Calculated properties

Within r2SCAN, the Ir$_2$InO$_6$(11$\bar{2}$0) surface (space group #162) (7.7 Å thick) is found to have a work function of 5.8 eV.
the HfNb$_6$Mo$_2$(201) surface (space group #12) was studied in r2SCAN, where its work function equals 3.9 eV.
Within r2SCAN, the (10-11) surface of HfZrCN (space group R3m) (ending in half a plane of N over Zr) is found to have a work function of 3.4 eV.
Within r2SCAN, the SrMg$_5$Ga$_2$(011) surface (space group #71) (Mg termination above Ga) is found to have a work function of 3.6 eV.
Within PBEsol, the ZrAuGa(11$\bar{2}$0) surface (space group #186) (4.4 Å thick) is found to have a work function of 4.5 eV.
Neutral antisite arsenic on the selenium sublattice in a sheet of AsSeCl (supercell of 36 atoms) was studied in LDA (remark: doubtful), where its work function equals 5.7 eV.
the YMgCu$_4$(111) surface (space group #216) (3 Cu termination above Mg) was studied in r2SCAN, where its work function equals 4.2 eV.
the La$_2$PtAl$_6$Si$_4$(10$\bar{1}$1) surface (space group #166) (7.2 Å thick) was studied in PBEsol, where its work function equals 3.6 eV.
Within r2SCAN, the Zr$_6$AuBi(100) surface (space group #200) (a half layer of Zr termination above Zr$_2$Au) is found to have a work function of 3.6 eV.
the IrPd$_2$Zn$_5$(100) surface (space group #139) (9.7 Å thick) was studied in r²SCAN+D3(BJ), where its work function equals 4.7 eV.
the Nb$_{10}$Ge$_7$(20$\bar{2}$1) surface (space group #162) was studied in r2SCAN, where its work function equals 4.2 eV.
Within r2SCAN, the Fe$_{14}$CoGe(110) surface (space group #65) (4 Fe termination above Fe$_3$Co) is found to have a work function of 4.0 eV.
Within RPBE, the HfMn$_6$Sn$_6$(10$\bar{1}$1) surface (space group #191) is found to have a work function of 4.2 eV.
A slab model of the (110) surface of Sr$_3$Pd$_2$Ge$_4$ (approximately 8 Å thick, indexed in the unit cell of the ordered structure) was studied in optB88-vdW, where its work function equals 3.6 eV.
Within r2SCAN, the Cr$_3$Al(110) surface (space group #223) (2 Cr termination above Cr) is found to have a work function of 3.9 eV.
Within r2SCAN, the PrIrIn$_2$(112) surface (space group #63) is found to have a work function of 3.9 eV.